| Compound | Symmetry | Method | Result |
|---|---|---|---|
| IrNiTeO6 | No. 163 | r2SCAN+U | electric field gradient Vzz at Ni -0.65 ×10²¹ V/m²; Ni quadrupolar asymmetry parameter ηQ 0.00; Ni quadrupolar coupling magnitude 2.53 MHz; highest-frequency Ni NQR line 1.27 MHz; electric field gradient Vzz at Te 6.85 ×10²¹ V/m²; Te quadrupolar asymmetry parameter ηQ 0.00 |
| LaAuPb | P63/mmc | r2SCAN | electric field gradient Vzz at La 1.60 ×10²¹ V/m²; La quadrupolar asymmetry parameter ηQ 0.00; La quadrupolar coupling magnitude 7.98 MHz; highest-frequency La NQR line 1.71 MHz; electric field gradient Vzz at Pb -21.3 ×10²¹ V/m²; Pb quadrupolar asymmetry parameter ηQ 0.00 |